DFT results

BaCa₃Sr₂ (P4/mmm) by PET-MAD-S 1.6 (machine-learned potential) (remark: doubtful: it relaxed to a cell whose proportions differ from the given one's by over 8%) => unit cell volume (Z = 1) 302.8 Å³, volume per atom 50.47 Å³
AlN (Fm-3m) by PBEsol => unit cell volume 66.18 Å³, number of atoms in the cell 8, volume per atom 8.272 Å³
Co₄Ge₇Sc₄ (I4/mmm) by r²SCAN => unit cell volume (Z = 4) 904.8 Å³
Al₃Ba₅In₂Sn (P6̄m2) by r²SCAN => unit cell volume 372.7 Å³, number of formula units Z 1
CaCuGe₂Pt (I4̄m2) by r²SCAN => unit cell volume 181.4 Å³, number of formula units Z 2, volume per atom 18.14 Å³
Pt7Sb (Fm-3m) by r²SCAN => unit cell volume (Z = 4) 509.1 Å³
Cu4ICl3 (P-43m) by PET-OMAD-S (machine-learned potential) => unit cell volume 162.3 Å³, number of formula units Z 1, volume per atom 20.29 Å³
EuMnO3 (Pnma) by r²SCAN => unit cell volume 224.2 Å³, number of formula units Z 4